DFT results

r2SCAN meta-GGA predicts that ScIr2Al [P4/mmm] has a field gradient Vzz (Sc) of -0.21 ×10²¹ V/m², a field gradient's asymmetry (Sc) of 0.00, a quadrupole coupling size (Sc) of 1.14 MHz, a highest NQR line (Sc) of 0.244 MHz, a field gradient Vzz (Al) of 0.99 ×10²¹ V/m² and a field gradient's asymmetry (Al) of 0.00.

r2SCAN with spin–orbit coupling gives electrons in low-cristobalite AlPO4 [C2221] a highest power factor over relaxation time (300 K) of 3.1 ×10¹⁰ W/(m K² s), a highest power factor over relaxation time (600 K) of 8.6 ×10¹⁰ W/(m K² s) and a highest power factor over relaxation time (900 K) of 16 ×10¹⁰ W/(m K² s).

r2SCAN with HSE06 band edges predicts that a Sn dopant on a Sb site in half-Heusler niobium iron antimonide (in the growth regime where the defect forms most readily) has a formation energy with Fermi level at valence band top (charge 0) of 0.94 eV and a formation energy with Fermi level at valence band top (charge -1) of 0.95 eV.

r2SCAN meta-GGA predicts that CsBaCaH3S [I4mm] has a formation energy of -1.01 eV/atom.

HSE06 hybrid DFT gives Sr6HfO8 [Fm-3m] a calculated least direct gap of 5.12 eV, a calculated band gap with spin-orbit coupling of 5.08 eV and a calculated least direct gap with spin-orbit coupling of 5.08 eV.

r2SCAN meta-GGA gives Y3Mg3Ir2Pt [P-62m] a calculated band gap with spin-orbit coupling of 0.00 eV.

r2SCAN+U+rVV10 gives MnZrI6 [P-31c] a mean Bader basin volume (Mn) of 13.4 Å³, a mean Bader basin volume (Zr) of 14.2 Å³ and a mean Bader basin volume (I) of 45.6 Å³.

r2SCAN meta-GGA gives FeSn3Se [Pm-3m] a nearest neighbours (Fe–Sn) of 2.44 Å and a nearest neighbours (Sn–Se) of 3.45 Å.

HSE06 with spin–orbit coupling gives hole transport in lithium ethanethiolate (C2H5LiS) [P21/c] a Seebeck coefficient at 300 K (doping 1e+18 per cm³) of 748 μV/K, a Seebeck coefficient at 300 K (doping 1e+19 per cm³) of 550 μV/K, a Seebeck coefficient at 300 K (doping 1e+20 per cm³) of 352 μV/K and a Seebeck coefficient at 300 K (doping 1e+21 per cm³) of 154 μV/K.

r2SCAN meta-GGA gives Li7CoN4 [P42/nmc] an electron density of states mass of 8.9 m_e, an effective density of conduction states at 300 K of 6.7e+20 per cm³, a distance to the next conduction band of 0.00 eV, a hole mass of 1.3 m_e, a hole density of states mass of 1.6 m_e and an effective density of valence states at 300 K of 5.2e+19 per cm³.

r2SCAN meta-GGA gives Cs3MnH6 [Fm-3m] a volume of 20.0 Å³/atom.

r2SCAN meta-GGA predicts that the NbIr (100) surface [Pmma] (top layer NbIr, then NbIr) has a work function of 4.23 eV.